compound, space group, functional, log-log slope of magnetic moment versus volume, modulus of hydrostatic compression [GPa]
Ti3Pd2, P4/mmm, r2SCAN meta-GGA, 1.57, 151
Sr3SbO6, R-3, r2SCAN meta-GGA, 0.16, 95.0
SrZnMn(PO4)2, P-1, r2SCAN+U, 0.04, 81.3
LaFe2Ga8, Pbam, r2SCAN meta-GGA, 3.08, 87.7
La5YMg6, Cmmm, r2SCAN meta-GGA, 3.52, 35.0
Gd4RhCd, F-43m, r2SCAN meta-GGA, 0.09, 57.8
V2IrPd, P4/mmm, r2SCAN meta-GGA, 5.89, 210
FeSb2O6, P42/mnm, r2SCAN+U, 0.04, 194